Simulation summary

## Hf5AlN4 (I4/m), at a pressure of 6 GPa
DFT (PBEsol) results
DOS within ~0.2 eV of EF: 0.315 states/eV per atom

## BaPt2B2 (I4/mmm), (103) surface
DFT (LDA) results
electron work function: 3.89 eV

## NbNi3Zn2 (P4/mmm)
DFT (r2SCAN) results
ε2 at 0.5 eV excluding the intraband (Drude) term: 74
ε2 at 0.75 eV excluding the intraband (Drude) term: 52
ε2 at 1 eV excluding the intraband (Drude) term: 41
ε2 at 1.25 eV excluding the intraband (Drude) term: 32
ε2 at 1.5 eV excluding the intraband (Drude) term: 29
ε2 at 2 eV excluding the intraband (Drude) term: 17

## Ce2Ir5B4 (Fmmm)
DFT (r2SCAN) results
Fermi-level DOS projected onto Ce 5d orbitals (per eV per Ce atom): 0.42
Fermi-level DOS projected onto Ce 4f orbitals (per eV per Ce atom): 1.67
Fermi-level DOS projected onto Ir 5d orbitals (per eV per Ir atom): 0.15
Fermi-level DOS projected onto B 2p orbitals (per eV per B atom): 0.095

## murdochite-type PbCu6O8
DFT (r2SCAN) results
net magnetic moment μ: 0.00 μ_B/atom

## Ta3Sn (Pm-3n)
DFT (r2SCAN) results
intensity reflection coefficient at 450 nm: 51 %
intensity reflection coefficient at 550 nm: 55 %
intensity reflection coefficient at 633 nm: 57 %
intensity reflection coefficient at 650 nm: 57 %

## Mg3CdTe4 (P-4m2), Cd-on-Te antisite defect, Wyckoff position 2g (0, 0.5, 0.63)
r2SCAN+rVV10 with HSE06 band edges results
transition level ε(2+/+) measured from the VBM: 1.26 eV
transition level ε(2+/+) measured down from the CBM: 1.51 eV
transition level ε(+/0) measured from the VBM: 1.38 eV
transition level ε(+/0) measured down from the CBM: 1.39 eV
transition level ε(0/−) measured from the VBM: 2.28 eV
transition level ε(0/−) measured down from the CBM: 0.49 eV

## BaAg4Ge (Cmcm)
DFT (r2SCAN) results
nearest-neighbour bond length d(Ag–Ge): 2.59 angstrom
nearest-neighbour bond length d(Ba–Ag): 3.25 angstrom

## Ca4MgNi3Si8O24 (C2)
r2SCAN+U and HSE06 results
maximum longitudinal piezoelectric stress coefficient: 0.04 C m⁻²
effective d33 along the optimum direction: 0.3 pC/N
maximum shear piezoelectric charge constant: 0.7 pC/N
unsigned hydrostatic piezo coefficient dh: 0.1 pC/N
piezoelectric voltage constant g33 maximized over crystal orientation: 4.2 mV m/N
max. thickness-mode k²: 0.0 %

## zinc-blende GaP (F-43m), Si on Ga's site next to Si on Ga's site
hybrid DFT (HSE06) results
transition level ε(2+/+) measured from the VBM: 1.74 eV
transition level ε(2+/+) measured down from the CBM: 0.50 eV
transition level ε(+/0) measured from the VBM: 1.99 eV
transition level ε(+/0) measured down from the CBM: 0.25 eV

## CuInSnTeSe3 (P1), [010] axis strained by +2.4%, remaining dimensions unchanged
DFT (r2SCAN) results
calculated smallest valence-to-conduction band gap at the same k-point: 0.559 eV

## Ge3F8 (P21/c), conduction-band electrons
HSE06 + SOC results
maximum power factor per unit relaxation time (PF/τ) at room temperature: 17 ×10¹⁰ W/(m K² s)
maximum power factor per unit relaxation time (PF/τ) at 600 K: 35 ×10¹⁰ W/(m K² s)
maximum power factor per unit relaxation time (PF/τ) at 900 K: 44 ×10¹⁰ W/(m K² s)